Simulation summary

Q: What does DFT (r2SCAN) give for Ti4BBi2 [I4/m, tetragonal]?
A: The energy above the convex hull is 0.0 meV/atom, the atomization energy per atom is 4.65 eV per atom, the N(E_F) is 0.54 per eV per atom, the unrenormalized Sommerfeld coefficient γ_0 is 8.82 mJ/(mol K²), the volumetric mass density is 7.94 g cm⁻³ and the formation energy per atom including spin-orbit coupling is -0.416 eV per atom.

Task: estimate the PBEsol+DMFT result for a WRuB4(11-20) slab [P-6m2, hexagonal] (slab thickness = 4.4 Å).
Answer: Sommerfeld constant 7.194 mJ/(mol K²)

Task: estimate the PBEsol+DMFT result for SrNi2B2N [I4/mmm, tetragonal] (lattice fixed to that of SrRh2B2N).
Answer: Sommerfeld constant 8.148 mJ/(mol K²)

Q: What does DFT (r2SCAN) give for Ca2RuAl3 [R-3m, rhombohedral]?
A: The energy above the convex hull is 107 meV/atom, the atomization energy per atom is 3.92 eV per atom, the N(E_F) is 0.62 per eV per atom, the unrenormalized Sommerfeld coefficient γ_0 is 8.70 mJ/(mol K²) and the volumetric mass density is 3.70 g cm⁻³.

Task: estimate the DFT (r2SCAN) result for Cu3BSe4 [I-42m, tetragonal].
Answer: energy above the convex hull 0.0 meV/atom, atomization energy per atom 3.72 eV per atom, N(E_F) 0.58 per eV per atom, unrenormalized Sommerfeld coefficient γ_0 10.96 mJ/(mol K²) and volumetric mass density 5.79 g cm⁻³

Q: What does DFT (r2SCAN) give for Mg2AgIn [I4/mmm]?
A: The energy above the convex hull is 36 meV/atom, the atomization energy per atom is 2.31 eV per atom, the N(E_F) is 0.33 per eV per atom, the unrenormalized Sommerfeld coefficient γ_0 is 3.16 mJ/(mol K²) and the volumetric mass density is 5.57 g cm⁻³.

Q: What does r2SCAN+rVV10 give for CuZn2AlTe4 [I-42m]?
A: The entropy of lattice vibrations at 50 K is 48.8 J/(mol K), the entropy of lattice vibrations at 100 K is 124.8 J/(mol K), the entropy of lattice vibrations at 200 K is 236.8 J/(mol K), the entropy of lattice vibrations at 298 K is 310.4 J/(mol K), the entropy of lattice vibrations at 600 K is 445.6 J/(mol K) and the entropy of lattice vibrations at 1000 K is 547.2 J/(mol K).

Task: estimate the PBEsol+DMFT result for Cr4Zn2CN [P-3m1, trigonal].
Answer: Sommerfeld constant 23.232 mJ/(mol K²)